## ZnLaPO (space group P4/nmm, no. 129)
HSE results
minimum vertical separation between the two lowest conduction bands near the CBM (HSE06, up to 5 eV): 0.52 eV

## BCT-zinc oxide
HSE results
minimum vertical separation between the two lowest conduction bands near the CBM (HSE06, up to 5 eV): 4.63 eV
limited electron density-of-states effective mass (HSE06): 0.27 m_0